First-principles data

potassium hexafluoroarsenate(V) (KAsF6) (space group #166)
functional: r2SCAN
remark: has imaginary modes
electronic part of the relative permittivity (εel): 1.95
refr. index: 1.40
linear birefringence: 0.013
normal-incidence reflectivity from ε∞: 0.027
electronic polarisability: 6.44 Å³ per formula unit
highest longitudinal-optic (LO) polar mode frequency: 734 1/cm

Sr3Ca2LaTe6 (strontium calcium lanthanum telluride) (space group #12)
functional: r2SCAN+rVV10
N(EF): 0.23 per eV per atom

Ca2Mg3Pt2Ga (space group Cm)
functional: r2SCAN
⟨q_Bader⟩(Ca): 1.36 e
⟨q_Bader⟩(Mg): 1.19 e
⟨q_Bader⟩(Pt): -2.96 e
⟨q_Bader⟩(Ga): -0.37 e

Cd2SnAs4 (cadmium tin arsenide) (space group #62), (1 0 0) surface plane, top layer As, then Cd2SnAs, from the bulk band edges
functional: HSE06
E_vac − E_VBM: 4.98 eV

Ba4ZnCdAs4 (barium zinc cadmium arsenide) (space group #8)
functional: r2SCAN
remark: doubtful: this method may have relaxed the cell to another structure than the given one
enthalpy of formation: -1.13 eV per atom

Sc2ZrRh3Ge3 (scandium zirconium rhodium germanide) (space group #38)
functional: r2SCAN
atomic volume: 16.5 A^3/atom

C6H6KLiO7 (space group #2)
functional: r2SCAN+rVV10
electron effective mass m* (in-plane): 3.1 mₑ
me* (DOS): 4.9 mₑ
CB effective density of states at 300 K: 2.7e+20 per cm³
energy distance from the lowest conduction band to the next: 0.00 eV
mh: 15 mₑ
hole mass mh along the layers: 30 mₑ

C9H12Cl2CuN4 (space group #2)
functional: r2SCAN+rVV10
1s-projected electron count per H site in the occupied bands: 0.6
normalized first moment of the occupied H 1s projected density of states about the VBM: -5.34 eV
3p-projected electron count per Cl site in the occupied bands: 5.6
normalized first moment of the occupied Cl 3p projected density of states about the VBM: -1.66 eV

BaAu2SiTe4 (space group #23)
functional: LC-ωPBE
atomic volume: 33.1 A^3/atom

TaW3S7Se (space group #6), Cl-on-S substitution (site 5 of 7), 1 in 28
functional: rVV10
ΔE_sub: -0.23 eV

GaGeAsSe (space group #156)
functional: r2SCAN and r2SCAN+rVV10
largest electro-optic tensor element rij: 2.36 pm/V
largest product of the cubed refractive index and the Pockels coefficient: 59.7 pm/V
largest electro-optic n³r normalised to the permittivity along the field: 6.32 pm/V

NiPtTe2 (nickel platinum telluride) (space group #160)
functional: r2SCAN+rVV10
N(EF): 0.48 per eV per atom

Ba3(BO3)As (space group #194), n-type conduction
functional: r2SCAN + spin-orbit coupling
S at carrier concentration 1e+18 cm⁻³ and T = 600 K: -669 μV K⁻¹
S at carrier concentration 1e+19 cm⁻³ and T = 600 K: -471 μV K⁻¹
S at carrier concentration 1e+20 cm⁻³ and T = 600 K: -277 μV K⁻¹

Sr4SbPO (space group #107)
functional: r2SCAN+rVV10 and r2SCAN
maximum thickness-shear electromechanical coupling coefficient k²: 1.9 %
maximum e31,f: 0.28 C/m2
maximum harvesting FOM (e31,f)²/(ε_0ε_r): 0.62 GPa

intermetallic Pd4Pt4Al (space group #139)
functional: r2SCAN
⟨q_Bader⟩(Pd): -0.16 e
⟨q_Bader⟩(Pt): -0.35 e
⟨q_Bader⟩(Al): 2.06 e

intermetallic ErCr4Al8 (space group #139)
functional: r2SCAN
enthalpy of formation: -0.30 eV per atom

Pr2SiO4(CO3) (space group #2)
functional: HSE06
remark: 4f levels left out
theoretical smallest direct band-gap energy Eg,dir: 6.37 eV

LaRhF6 (space group R-3)
functional: r2SCAN
in-plane (ab) electron effective mass: 3.1 mₑ
electron mass parallel to the c-axis: 2.4 mₑ

Al3PAs2 (space group #44), +3% biaxial strain in the (001) plane, other dimensions held
functional: B3LYP
theoretical smallest direct gap: 3.009 eV

AgAl5Te8 (space group P-42m)
functional: r2SCAN+rVV10
average Bader volume of Ag: 24.7 Å^3
average Bader volume of Al: 8.8 Å^3
average Bader volume of Te: 45.8 Å^3

intermetallic LaAl7 (space group #225)
functional: r2SCAN
ε2^inter(3 eV): 14
ε2^inter(5 eV): 4.0

Li4AgCl5 (lithium silver chloride) (space group #160), +2% uniaxial strain along [1-100], other dimensions held
functional: HSE12s
theoretical smallest direct gap: 4.394 eV

Pd5SnSe2 (space group I4/mmm), sheet, 1 layer
functional: rVV10
energy of cleavage: 0.62 J/m^2

YRh2Ge2 (yttrium rhodium germanide) (space group #139), (1 0 3) surface plane, top layer Rh, then Ge
functional: r2SCAN
WF: 4.33 eV